First-principles data

Task: estimate the HSE06 result for BaAg₂GeSe₂S₂ (C2, #5).
Answer: calculated Eg^dir 1.69 eV and calculated energy gap including spin-orbit interaction 1.24 eV

Q: What does r2SCAN+rVV10 give for Ag₂In₂SeS₃ (C2, #5)?
A: The occupied Se 4p band centre relative to the VBM is -2.67 eV, the S 3p orbital occupancy per atom is 4.8 and the occupied S 3p band centre relative to the VBM is -3.10 eV.

Task: estimate the r2SCAN+rVV10 result for Ba₅SnBi₂ (Pnma, #62).
Answer: Ba 5p orbital occupancy per atom 6.0, occupied Ba 5p band centre relative to the VBM -13.76 eV, Sn 5s orbital occupancy per atom 1.7, occupied Sn 5s band centre relative to the VBM -5.96 eV, Sn 5p orbital occupancy per atom 4.4 and occupied Sn 5p band centre relative to the VBM -0.51 eV

Task: estimate the r2SCAN result for BaZnB₂O₅ (C2, #5).
Answer: n-type DOS effective mass 0.52 mₑ, electron effective density of states (Nc) at room temperature 9.5e+18 cm⁻³, energy separation to the next conduction band 1.90 eV, hole effective mass mp* 3.6 mₑ, mdh* 7.5 mₑ and 300 K effective density of valence-band states NV 5.1e+20 cm⁻³

Q: What does r2SCAN+U give for FeV₂O₄ (I4₁/a, #88)?
A: The calculated Eg^dir is 1.12 eV.

Q: What does r2SCAN give for RhPt2Zn5 (I4/mmm)?
A: The zz component of the Rh electric-field-gradient tensor in its principal axis system is -2.53 ×10²¹ V/m² and the ηQ(Rh) is 0.00.

Task: estimate the PBEsol result for Ge2N2O (Cmc21) (remark: doubtful: two programs disagree under PBEsol).
Answer: heat of formation -0.62 eV atom⁻¹

Task: estimate the r2SCAN+U and HSE06 result for NaGe₂VO₆ (C2/c, #15).
Answer: static dielectric constant κ 9.1